Q: What does rev-vdW-DF2 give for HfZr7Mo16O64 [C2/m]?
A: The magnetic moment per atom is 0.0 Bohr magnetons per atom.

Task: estimate the DFT (r2SCAN) result for VFe<sub>4</sub>Sn [F-43m].
Answer: magnetic moment per atom 1.4 Bohr magnetons per atom

Task: estimate the DFT (r2SCAN) result for TiNb<sub>5</sub>C<sub>6</sub> [C2/m].
Answer: magnetic moment per atom 0.0 Bohr magnetons per atom

Q: What does DFT (r2SCAN) give for HfZnGa [Imma]?
A: The magnetic moment per atom is 0.0 Bohr magnetons per atom.

Task: estimate the HSEsol result for RbCuMg3Te4 [Pm].
Answer: magnetic moment per atom 0.0 Bohr magnetons per atom

Task: estimate the DFT (PBEsol) result for CeFeSi [P4/nmm] ((001) plane strained biaxially by +1.5%).
Answer: magnetic moment per atom 0.1 Bohr magnetons per atom

Task: estimate the DFT (PBEsol) result for Mn<sub>3</sub>Sn [P6<sub>3</sub>/mmc] (strained +2.4% in shear between [0001] and [1-100]).
Answer: magnetic moment per atom 1.2 Bohr magnetons per atom

Q: What does DFT (r2SCAN) give for Hf<sub>3</sub>Co<sub>2</sub>Pd<sub>2</sub>As<sub>4</sub> [Pm]?
A: The magnetic moment per atom is 0.1 Bohr magnetons per atom.

Q: What does DFT (r2SCAN) give for AlSb [F-43m]?
A: The magnetic moment per atom is 0.0 Bohr magnetons per atom.

Task: estimate the DFT (r2SCAN) result for a RbCo<sub>2</sub>Se<sub>2</sub>(101) slab [I4/mmm] (thickness t = 7.4 Å).
Answer: magnetic moment per atom 0.7 Bohr magnetons per atom

Task: estimate the r2SCAN+rVV10 result for chalcopyrite CuBS<sub>2</sub>.
Answer: magnetic moment per atom 0.0 Bohr magnetons per atom

Task: estimate the r2SCAN+rVV10 result for YBiIn<sub>2</sub>O<sub>6</sub> [Pmn2<sub>1</sub>].
Answer: magnetic moment per atom 0.0 Bohr magnetons per atom

Task: estimate the DFT (r2SCAN) result for NaPdF<sub>6</sub> [R-3].
Answer: magnetic moment per atom 0.1 Bohr magnetons per atom

Task: estimate the DFT (r2SCAN) result for KAm(SO<sub>4</sub>)<sub>2</sub> [P-1].
Answer: magnetic moment per atom 0.5 Bohr magnetons per atom

Task: estimate the DFT (r2SCAN) result for BeB<sub>4</sub> [Im-3m].
Answer: magnetic moment per atom 0.0 Bohr magnetons per atom

Task: estimate the DFT (PBEsol) result for MnGa<sub>2</sub> [P6/mmm].
Answer: magnetic moment per atom 0.0 Bohr magnetons per atom